The (010) surface of PbTe2 (space group Pnnm) (11.8 Å film) was studied in DFT-r2SCAN, where its surface electron affinity χ equals 4.1 eV.
a GaInAg2Te4(1 0 1) slab (space group I-4) (Ag termination above Te and Ag, from the bulk band edges) was studied in r2SCAN+rVV10, where its surface electron affinity χ equals 4.4 eV.
Within DFT-r2SCAN, the (10-10) surface of YScO3 (space group P63cm) (ending in O over YScO, O and YScO3, from the bulk band edges) is found to have a surface electron affinity χ of 1.5 eV.
The (100) surface of Sr2Cu3O5 (space group Cmmm) (ending in Sr2Cu3O5 over Sr2Cu3O5, from the bulk band edges) was studied in DFT-r2SCAN, where its surface electron affinity χ equals 3.8 eV.